DFT results

Compound & Symmetry & Method & Resistivity–mean free path product along the worst axis [×10⁻¹⁶ Ω m²] \\
\hline
PtCd$_2$Ga & No. 194 & r2SCAN & 51.4 \\
Ta$_3$VRu$_2$ & No. 123 & r2SCAN & 29.7 \\
Hf$_8$Bi & No. 139 & r2SCAN & 20.2 \\
CaRhIrSn$_2$ & No. 129 & r2SCAN & 53.2 \\
CaNiAl$_3$ & No. 107 & r2SCAN & 11.5 \\
ScMgAg & No. 62 & r2SCAN & 22.5 \\
Sc$_5$Ni$_2$Ru & No. 140 & r2SCAN & 29.1 \\
Rb$_3$Ag$_2$PdCl$_9$ & No. 164 & r²SCAN+rVV10 & 84.9 \\
SrIrIn$_3$ & No. 11 & r2SCAN & 31.3 \\
ZrPd2Au & Pmmn & r2SCAN & 22.1 \\
Ti$_8$Nb$_2$Ir & No. 12 & r2SCAN & 25.1 \\
Sc$_2$AuAl$_2$ & No. 127 & r2SCAN & 23.0 \\
Pd6ZnAl5 & Immm & r2SCAN & 9.16 \\
MnB$_4$ & No. 58 & r2SCAN & 89.2 \\
VPdAsO & P4/nmm & r2SCAN & 66.0 \\
Hf$_3$Pt$_2$Si$_3$ & No. 63 & r2SCAN & 26.1 \\